First-principles data

CsRbB2Br8 (space group P-3)
functional: r²SCAN+rVV10
quadrupole coupling size (Rb): 3.66 MHz
highest NQR line (Rb): 1.83 MHz
field gradient Vzz (B): -0.118 ×10²¹ V/m²
field gradient's asymmetry (B): 0.00
quadrupole coupling size (B): 0.116 MHz
highest NQR line (B): 0.058 MHz

Al1 Ca1 Ir2 Zr1 (space group I-4m2, No. 119)
functional: DFT (r2SCAN)
quadrupole coupling size (Zr): 22.9 MHz
highest NQR line (Zr): 6.87 MHz
field gradient Vzz (Al): 0.88 ×10²¹ V/m²
field gradient's asymmetry (Al): 0.00
quadrupole coupling size (Al): 3.12 MHz
highest NQR line (Al): 0.935 MHz

2H-vanadium(IV) sulfide
functional: r²SCAN+rVV10
quadrupole coupling size (S): 8.78 MHz
highest NQR line (S): 4.39 MHz

Rb2SrMgI6 (space group R-3)
functional: r²SCAN+rVV10
quadrupole coupling size (Sr): 11.1 MHz
highest NQR line (Sr): 1.86 MHz
field gradient Vzz (Mg): 0.09 ×10²¹ V/m²
field gradient's asymmetry (Mg): 0.00
quadrupole coupling size (Mg): 0.435 MHz
highest NQR line (Mg): 0.131 MHz

Cs1 F7 Rb2 Sn2 (space group C2/m, No. 12)
functional: DFT (r2SCAN)
quadrupole coupling size (Rb): 16.4 MHz
highest NQR line (Rb): 8.24 MHz
field gradient Vzz (Sn): -24.2 ×10²¹ V/m²
field gradient's asymmetry (Sn): 0.07

Al1 Ca1 O6 Te1 (space group P-31c, No. 163)
functional: DFT (r2SCAN)
quadrupole coupling size (Al): 2.44 MHz
highest NQR line (Al): 0.733 MHz
field gradient Vzz (Te): 3.39 ×10²¹ V/m²
field gradient's asymmetry (Te): 0.00
field gradient Vzz (O): 8.35 ×10²¹ V/m²
field gradient's asymmetry (O): 0.44

As1 Cl2 S4 Tl5 (space group Amm2, No. 38)
functional: r²SCAN+rVV10
quadrupole coupling size (Cl): 6.65 MHz
highest NQR line (Cl): 3.33 MHz

Ti6ZnBi2 (space group P-62m)
functional: DFT (r2SCAN)
quadrupole coupling size (Bi): 161 MHz
highest NQR line (Bi): 26.9 MHz

Cu6 Pd1 Zn2 (space group Immm, No. 71)
functional: DFT (r2SCAN)
quadrupole coupling size (Zn): 3.21 MHz
highest NQR line (Zn): 0.868 MHz

Ag2 La2 Sr1 (space group P4/mbm, No. 127)
functional: DFT (r2SCAN)
quadrupole coupling size (La): 26.1 MHz
highest NQR line (La): 5.00 MHz
field gradient Vzz (Ag): 5.83 ×10²¹ V/m²
field gradient's asymmetry (Ag): 0.85

Ti6RuBi2 (space group P-62m)
functional: DFT (r2SCAN)
quadrupole coupling size (Bi): 144 MHz
highest NQR line (Bi): 24.1 MHz

Al2 Ga1 Mg1 Sr1 (space group Imm2, No. 44)
functional: DFT (r2SCAN)
quadrupole coupling size (Mg): 5.22 MHz
highest NQR line (Mg): 1.55 MHz
field gradient Vzz (Ga): 2.16 ×10²¹ V/m²
field gradient's asymmetry (Ga): 0.02
quadrupole coupling size (Ga): 8.93 MHz
highest NQR line (Ga): 4.47 MHz